First-principles data

* Rb₂SmAcTe₄ [P2/m]: r2SCAN+rVV10 electron effective mass mn* (density of states) 0.83 m_e, conduction-band effective DOS at 300 K 1.9e+19 per cm³, energy separation between the two lowest conduction bands 0.05 eV, mh* 0.70 m_e, valence-band density-of-states effective mass 1.1 m_e, valence-band effective DOS at 300 K 2.9e+19 per cm³
* Rb2CuBr2Cl2 [Cmce]: r2SCAN+U+rVV10 formation energy -1.51 eV atom⁻¹
* Mg₃CdTe₄ [P-43m], native Te interstitial, in the growth limit that most favours this defect: r2SCAN+rVV10 with HSE06 band edges formation energy E_f of the defect with charge +3 for a Fermi level at the top of the valence band 0.87 eV, formation energy E_f of the defect with charge +2 for a Fermi level at the top of the valence band 0.64 eV, formation energy E_f of the defect with charge +1 for a Fermi level at the top of the valence band 1.34 eV, formation energy E_f of the defect with charge 0 for a Fermi level at the top of the valence band 1.77 eV, formation energy E_f of the defect with charge -2 for a Fermi level at the top of the valence band 6.84 eV
* CaSc₂Ir₃ [P4/mmm]: PBEsol min. optical phonon freq. at Γ (imag. as negative) 77.49 cm-1
* amorphous Al61La25Zr14 oxide: r2SCAN+rVV10 (remark: a learned potential made the glass) mean Born effective charge of aluminum 2.77 e, mean Born effective charge of lanthanum 4.03 e, mean Born effective charge of oxygen -2.14 e, mean Born effective charge of zirconium 4.66 e
* Cs₃Ca₂CdF₉ [P-3m1]: r2SCAN + spin-orbit coupling spin splitting of the valence band 0.00 meV, valence-band linear Rashba/Dresselhaus spin-splitting coefficient 0.00 eV Å, spin-orbit-induced spin splitting in the conduction band 0.00 meV, conduction-band spin-splitting coefficient α 0.00 eV Å
* Zr₂Pd₃Cu (110) [P4mm], Zr₂Pd₃Cu-terminated, with Zr₂Pd₃Cu beneath: r2SCAN direction-averaged surface stress (tensile positive) 1.7 N/m
* PdCuAl₃ [P3m1]: r2SCAN imaginary part of the dielectric constant due to interband transitions at 0.5 eV 24, imaginary part of the dielectric constant due to interband transitions at 0.75 eV 11, imaginary part of the dielectric constant due to interband transitions at 1 eV 11, imaginary part of the dielectric constant due to interband transitions at 1.25 eV 14, imaginary part of the dielectric constant due to interband transitions at 1.5 eV 15, imaginary part of the dielectric constant due to interband transitions at 2 eV 18